We ran r2SCAN+D3(BJ)-ATM on ordered K0.25Na0.25Li0.5BeP in C2/m, No. 12 and found that its orientationally averaged electronic relative permittivity εr,∞ is 7.000 and its orientationally averaged refractive index in the long-wavelength limit is 2.646.
When a neutral missing Hf atom (12-fold site) in Hf4RhAu in P4/mmm, No. 123 (24 atoms per supercell) is calculated with r2SCAN meta-GGA, the average outward breathing displacement of the defect's nearest neighbours is -0.046 Å and the largest displacement magnitude among host-lattice atoms is 0.121 Å.
When O vacancy in Zn2AlO2N in Cmc21 is calculated with HSE06 hybrid DFT (remark: further charges may be stable), the E(0/2+) - E_VBM is 1.52 eV and the E_CBM - E(0/2+) is 1.79 eV.
When positive charge carriers (holes) in Hf2ZrNi4Bi2Sb2 in I-42m, No. 121 is calculated with r2SCAN + SOC (remark: The undoped crystal's own electrons and holes change the coefficient by 10 μV/K or more up to 10¹⁸ per cm³ at 600 K and up to 10¹⁹ at 900 K, and the second set's often at heavier doping and lower temperature too. Those values, of which some even have their sign reversed, hang on the gap, and on giving electrons and holes the same relaxation time. HSE06 gives these bands a gap of 0.61 eV), the maximum power factor divided by relaxation time at room temperature is 8.8 ×10¹⁰ W/(m K² s), the maximum power factor divided by relaxation time at 600 K is 20 ×10¹⁰ W/(m K² s) and the maximum power factor divided by relaxation time at 900 K is 33 ×10¹⁰ W/(m K² s).
When Ir3Si in contact with a-HfSiO4 is calculated with r2SCAN with HSE06 band edges (remark: a learned potential made the glass; doubtful), the ΦBp is 3.868 eV.
We ran r2SCAN+rVV10 shifted to the HSE06 gap on RbKMgCl4 in I4mm, No. 107 and found that its long-wavelength index of refraction is 1.62, its optical permittivity ε_opt is 2.62, its n at 589 nm is 1.64, its long-wavelength refractive-index anisotropy is 0.002, its Δn(589 nm) is 0.002 and its Abbe number (νd) is 51.
When Sr2CrNbO6 in Fm-3m, No. 225 (NSP calculation) is calculated with RPA@r2SCAN, the E − E(FM start) is 1393 meV per Cr atom.
When HfZr6In5 in P2/m, No. 10 is calculated with r2SCAN meta-GGA, the minimum Zr–In interatomic distance is 3.07 Å and the minimum Hf–Zr interatomic distance is 3.11 Å.
We ran r2SCAN meta-GGA on LaAg4Zn2 in I4/mmm and found that its number of electrons in occupied 5d states per La atom is 2.6, its DOS-weighted average of E − EF over occupied La 5d states is -2.49 eV, its number of electrons in occupied 4f states per La atom is 0.2, its DOS-weighted average of E − EF over occupied La 4f states is -2.40 eV, its number of electrons in occupied 4d states per Ag atom is 9.8 and its DOS-weighted average of E − EF over occupied Ag 4d states is -5.22 eV.
We ran r2SCAN+U on EuMnFeCmO6 in F-43m, No. 216 and found that its DOS(EF) (with SOC) is 0.47 per eV per atom.
We ran r2SCAN+D3(BJ)-ATM on LuSbO4 in I41/a, No. 88 (remark: doubtful) and found that its hole conductivity effective mass (directional harmonic mean) is 2.818 mₑ.
When F-43m AlSb(111)A with a F-43m InP(111)B overlayer, coincidence cell 4 is calculated with r2SCAN+rVV10 (remark: not checked against measurements), the barrier height for holes going from InP to AlSb is -0.63 eV and the barrier height for electrons going from AlSb to InP is -0.84 eV.
We ran r2SCAN meta-GGA on the Sc2Ti2O7 (331) surface in Fd-3m, No. 227 (remark: perhaps lowered by a distortion) and found that its surface energy γ is 1.00 J/m2.
We ran r2SCAN meta-GGA on Al2TaO5 in P21/c, No. 14 (NSP calculation) and found that its ρ is 6.54 g/cm^3 and its cohesive energy (E_coh) is 6.63 eV per atom.
When monolayer WSSe (S side down) on Ni(111) is calculated with r2SCAN+rVV10 with HSE06 band edges (remark: this method failed a lab check: a barrier's change between two contacts, against spectra), the ΦBn is 0.717 eV and the ΦBp is 1.21 eV.
When PbCdGe2Cl8 in P-1, No. 2 is calculated with r2SCAN+rVV10, the E_hull is 57 meV per atom, the cohesive energy (E_coh) is 3.07 eV per atom, the ρ is 3.76 g/cm^3 and the formation enthalpy with spin-orbit coupling is -1.120 eV per atom.